C6H20CuN10 (space group P-1) by r2SCAN+rVV10 => magnetisation 0.039 T
CaMg$_2$Cu$_2$ (space group No. 139) by DFT-LDA => calculated band gap 0.00 eV
(110) δ-NiIn surface, NM calculation by r²SCAN => surface energy 1.02 J/m²
HfTiSe2Te2 (space group Pm) by rVV10 => lowest optical phonon at the zone centre (negative if imaginary) 61.59 cm⁻¹